Q: What does DFT-r2SCAN give for HfCoPt2 in I4/mmm?
A: The 450 nm reflectance is 51 %, the 550 nm reflectance is 50 %, the 633 nm reflectance is 51 % and the 650 nm reflectance is 51 %.

Q: What does DFT-r2SCAN give for Ti2TaRh in P4/mmm?
A: The 450 nm reflectance is 47 %, the 550 nm reflectance is 54 %, the 633 nm reflectance is 59 % and the 650 nm reflectance is 59 %.